Computed values

| Crystal | Symmetry | Method | Lightness in the CIE L*a*b* color space | CIE a* | Colour coordinate b* | CIELAB chroma C* |
|---|---|---|---|---|---|---|
| dysprosium chromium silicide (DyCr₂Si₂) | I4/mmm | DFT-r2SCAN | 77 | 3 | 9 | 10 |